DFT results

| Compound | Space group | Method | Magnetic moment per atom [Bohr magnetons per atom] |
|---|---|---|---|
| thallic chloride | C2/c | r2SCAN | 0.00 |